Simulation summary

Crystal & Symmetry & Theory & N(E_F) including spin-orbit coupling [per eV per atom] \\
\hline
YPdPb & P-62m & r2SCAN & 0.32 \\
Ba6SbTe2Br3 & C2/m & r²SCAN+rVV10 & 0.36 \\